Within DFT (LDA), Ga3As2Sb (space group I-4m2, no. 119) is found to have a conventional cell volume of 288.2 Å³ and a number of formula units Z of 2. lead hafnate (PbHfO3) (space group I4/mcm, no. 140) was studied in DFT-PBE, where its unit cell volume (Z = 4) equals 282.8 Å³. Mn4Li3NaO8 (space group C2/m, no. 12) was studied in PBE+U, where its conventional cell volume equals 316.2 Å³ and its number of formula units Z equals 2. InWN3 (space group P21) was studied in DFT-r2SCAN, where its unit cell volume equals 189.8 Å³ and its number of atoms in the cell equals 10. Within r2SCAN+U, Ca3V10O25 (space group P1) is found to have a volume of the unit cell of 960.6 Å³, a number of atoms in the cell of 76 and a volume per atom of 12.64 Å³. GeAs2STe3 (space group R3m) was studied in rev-vdW-DF2, where its conventional cell volume (hexagonal axes, 21 atoms) equals 540.1 Å³. Within r2SCAN+rVV10, AuRbCs2Ge4 (space group Pmmn, no. 59) is found to have a unit cell volume (Z = 2) of 555.2 Å³. Within DFT-r2SCAN, Re4YP2 (space group P4_2/mnm, no. 136) is found to have a unit-cell volume of 216.4 Å³ and a number of formula units Z of 2. Al4CaSr (space group F-43m, no. 216) was studied in DFT-r2SCAN, where its cell volume V equals 536.9 Å³ and its number of formula units Z equals 4. AlCrLa2O6 (space group P4/mmm, no. 123) was studied in DFT-HSE06 (remark: not the ground state), where its unit cell volume (10 atoms) equals 111.6 Å³. zirconium germanate (ZrGeO4) (space group Cmmm, no. 65) was studied in rigid-ion Morse (force field), where its unit cell volume equals 132.7 Å³, its number of formula units Z equals 2 and its volume per atom equals 11.06 Å³. Within DFT-r2SCAN, Sc2LiO3 (space group Cmmm, no. 65) is found to have a unit-cell volume (24 atoms) of 244.1 Å³. InScN2 (space group P-4m2, no. 115) was studied in PET-MAD-S 1.6 (machine-learned potential), where its unit cell volume equals 60.44 Å³, its number of formula units Z equals 1 and its volume per atom equals 15.11 Å³. Within BEEF-vdW, CrPbF6 (space group R-3m, no. 166) is found to have a conventional cell volume (hexagonal axes) of 333.7 Å³ and a number of formula units Z of 3. Within DFT-PBEsol, MnMoFe2 (space group Immm, no. 71) is found to have a unit cell volume (8 atoms) of 95.41 Å³. LuFCl2 (space group C2/c, no. 15) was studied in PET-OMat-S (machine-learned potential), where its unit cell volume (Z = 4) equals 315.1 Å³ and its volume per atom equals 19.69 Å³. Within PET-OMAD-S (machine-learned potential), PtPdGe2 (space group Pmc21) is found to have a volume of the unit cell of 128.0 Å³, a number of formula units Z of 2 and a volume per atom of 16.00 Å³. Within DFT-PBE, Na2AuBi (space group Cmcm) is found to have a volume of the unit cell (16 atoms) of 441.6 Å³ and a volume per atom of 27.60 Å³. CdScInO4 (space group Pnma) was studied in DFT-r2SCAN, where its unit cell volume equals 339.9 Å³ and its number of formula units Z equals 4. Within DFT-r2SCAN, Ga2NiDy2Sr4O11 (space group C2/m, no. 12) is found to have a unit cell volume (Z = 2) of 523.6 Å³. Ta2Ti (space group P6_3/mmc, no. 194) was studied in DFT-r2SCAN, where its cell volume V (12 atoms) equals 223.7 Å³. Within DFT-r2SCAN, Mg3PdAl3Ge2 (space group P-62m) is found to have a volume of the unit cell (Z = 1) of 157.7 Å³. Within DFT-r2SCAN, FeCaTeO6 (space group C2, no. 5) is found to have a volume of the conventional unit cell of 226.8 Å³, a number of formula units Z of 2 and a volume per atom of 12.60 Å³. SnLaSr2O (space group P4/mmm, no. 123) was studied in DFT-PBEsol, where its volume of the conventional unit cell equals 128.6 Å³ and its number of formula units Z equals 1.